Computed values

ZnHfMg (No. 129) was studied in r2SCAN+SOC, where its volume of the unit cell equals 114.8 Å³, its number of formula units Z equals 2 and its volume per atom equals 19.13 Å³. Within DFT (PBEsol), TiBiFe2O6 (R3) (remark: not the ground state) is found to have a volume of the unit cell (hexagonal axes) of 344.5 Å³ and a number of atoms in the cell of 30.